{"compound": "Y3InO", "space_group": "P-1", "method": "r2SCAN+rVV10", "principal EFG component Vzz at the In site [×10²¹ V/m²]": 6.17, "(Vxx − Vyy)/Vzz at the In site": 0.63, "magnitude of the In quadrupole coupling constant [MHz]": 115, "highest-frequency In NQR line [MHz]": 18.6, "principal EFG component Vzz at the O site [×10²¹ V/m²]": 0.95, "(Vxx − Vyy)/Vzz at the O site": 0.74}